Simulation summary

PBEsol+SOC run on rhombohedral Ta₂Mn₃Be (R-3m, rhombohedral) finished: calculated E_g = 0.00 eV
r2SCAN+rVV10 run on monoclinic TlSbSe₂ (C2/c, monoclinic) finished: calculated E_g = 0.68 eV; vs lab value: TlSbSe2 (monoclinic, P21): band gap 0.82 eV (single crystal)
r2SCAN+rVV10 run on monoclinic Ge₃Se₂I₂ (C2/m, monoclinic) finished: calculated E_g = 0.86 eV
HSE06 run on triclinic SrAg₂SiSeS₃ (P1, triclinic) finished: calculated E_g = 1.53 eV
r2SCAN+rVV10 run on tetragonal Na₂PbCdTe₄ (I-4, tetragonal) finished: calculated E_g = 0.75 eV
HSE06 run on cubic Sr₃P₂ (Ia-3, cubic) finished: calculated E_g = 2.03 eV
GW (G₀W₀@r2SCAN) run on La2Ni2O5 (C2/c) finished: calculated E_g = 2.22 eV
r²SCAN run on tetragonal BaPd₂SnAs (I4/mmm, tetragonal) finished: calculated E_g = 0.00 eV
PBEsol run on tetragonal Sc₂Ti₂GaGe (P4/nmm, tetragonal), 2/2 superlattice finished: calculated E_g = 0.00 eV
HSE06 run on AmS2I2 (P-1) finished: calculated E_g = 0.69 eV
HSE06 run on orthorhombic AgMnSnSe₄ (Imma, orthorhombic) finished: calculated E_g = 0.00 eV
PBEsol run on orthorhombic La₂GaTe (Cmcm, orthorhombic) finished: calculated E_g = 0.00 eV
HSE06 run on triclinic YPSe₂S₂ (P-1, triclinic) finished: calculated E_g = 2.28 eV
HSE06 run on trigonal PdInIrO₆ (P-31c, trigonal) finished: calculated E_g = 0.92 eV
r2SCAN+rVV10 run on cubic PtIn₆Ge₂O₉ (Fm-3m, cubic) finished: calculated E_g = 2.07 eV
HSE06 run on ZnNi3(P2O7)2 (P21/c) finished: calculated E_g = 5.30 eV
r2SCAN+rVV10 run on sulvanite Cu₃NbTe₄ (P-43m, cubic) finished: calculated E_g = 1.07 eV
r²SCAN run on monoclinic Sr₂LaScO₅ (C2, monoclinic) finished: calculated E_g = 3.85 eV
HSE06 run on monoclinic Pb₃CdSe₄ (C2/m, monoclinic), -2.25% (010) biaxial strain (remark: doubtful: the k-points may have missed a band edge, or a crossing of bands) finished: calculated E_g = 1.20 eV
LDA run on cubic La₃Cd (Pm-3m, cubic) finished: calculated E_g = 0.00 eV
HSE06 run on Cu2STe (R3m) (remark: doubtful: it relaxed to a cell whose proportions differ from the given one's by over 8%) finished: calculated E_g = 0.00 eV
r²SCAN run on monoclinic KAc₂TaO₆ (C2/m, monoclinic) finished: calculated E_g = 4.24 eV
HSE06 run on orthorhombic Ba₅PuN₄F₂ (Amm2, orthorhombic) finished: calculated E_g = 1.75 eV
r²SCAN run on LiAgCu4Ga2S8 (Amm2), -2% biaxial strain in the (010) plane finished: calculated E_g = 0.00 eV
HSE06 run on tetragonal Cs₂GeCl₄ (I4/mmm, tetragonal) finished: calculated E_g = 2.13 eV
WC run on Ta2WGe2 (P4/mbm), +1.5% biaxial strain in the (001) plane finished: calculated E_g = 0.00 eV
LDA run on cubic He (Fm-3m, cubic) finished: calculated E_g = 17.04 eV
r²SCAN run on tetragonal HfTiMo₂ (P4/mmm, tetragonal) finished: calculated E_g = 0.00 eV
r²SCAN run on tetragonal Hf₂MnFe (P4/mmm, tetragonal) finished: calculated E_g = 0.00 eV
r²SCAN run on cubic HfCo₂In (Fm-3m, cubic) finished: calculated E_g = 0.00 eV
PBEsol run on CuZn2Ge (P63/mmc) finished: calculated E_g = 0.00 eV
r²SCAN run on monoclinic TlAgCdS₂ (P2/c, monoclinic) finished: calculated E_g = 1.56 eV